Q: What does DFT (r2SCAN) give for Ag₂CdGeS₃Se (space group Cm)?
A: The volume of the unit cell (16 atoms) is 380.4 Å³.

Q: What does MACE-MPA-0 (machine-learned potential) give for KO₆Sn₂Y (space group Amm2)?
A: The cell volume is 273.7 Å³ and the number of formula units Z is 2.